compound & space group & theory & result \\
\hline
GaNb2 & I4/mcm, no. 140 & r²SCAN & imaginary part of the dielectric constant due to interband transitions at 3 eV 16; imaginary part of the dielectric constant due to interband transitions at 5 eV 12 \\
ScAuZn & Immm & r²SCAN & imaginary part of the dielectric constant due to interband transitions at 3 eV 8.9; imaginary part of the dielectric constant due to interband transitions at 5 eV 9.1 \\
AgIn2Ti & P4/mmm, no. 123 & r²SCAN & imaginary part of the dielectric constant due to interband transitions at 3 eV 26; imaginary part of the dielectric constant due to interband transitions at 5 eV 5.2 \\
AgAl3Ba2Ge4 & P-4m2, no. 115 & r²SCAN & imaginary part of the dielectric constant due to interband transitions at 3 eV 18; imaginary part of the dielectric constant due to interband transitions at 5 eV 6.6 \\
La2Ag6In & P-3m1 & r²SCAN & imaginary part of the dielectric constant due to interband transitions at 3 eV 6.5; imaginary part of the dielectric constant due to interband transitions at 5 eV 6.7 \\
Sc6InAs2Se3 & C2/m & r²SCAN & imaginary part of the dielectric constant due to interband transitions at 3 eV 8.3; imaginary part of the dielectric constant due to interband transitions at 5 eV 8.7 \\
Pt2Y3Zn & P4/mmm, no. 123 & r²SCAN & imaginary part of the dielectric constant due to interband transitions at 3 eV 7.6; imaginary part of the dielectric constant due to interband transitions at 5 eV 11 \\
Ga6RhSr & P4/mmm, no. 123 & r²SCAN & imaginary part of the dielectric constant due to interband transitions at 3 eV 13; imaginary part of the dielectric constant due to interband transitions at 5 eV 7.1 \\
Ag2Mg3Y3Zn & P-62m, no. 189 & r²SCAN & imaginary part of the dielectric constant due to interband transitions at 3 eV 6.9; imaginary part of the dielectric constant due to interband transitions at 5 eV 5.5 \\
Sr2RhPt3Sn4 & P-4m2 & r²SCAN & imaginary part of the dielectric constant due to interband transitions at 3 eV 6.1; imaginary part of the dielectric constant due to interband transitions at 5 eV 6.6 \\
GaMgPdZn2 & Cmcm, no. 63 & r²SCAN & imaginary part of the dielectric constant due to interband transitions at 3 eV 11; imaginary part of the dielectric constant due to interband transitions at 5 eV 4.9 \\
HfTa2B4 & Immm & r²SCAN & imaginary part of the dielectric constant due to interband transitions at 0.5 eV 51; imaginary part of the dielectric constant due to interband transitions at 0.75 eV 39; imaginary part of the dielectric constant due to interband transitions at 1 eV 37; imaginary part of the dielectric constant due to interband transitions at 1.25 eV 35; imaginary part of the dielectric constant due to interband transitions at 1.5 eV 26; imaginary part of the dielectric constant due to interband transitions at 2 eV 21 \\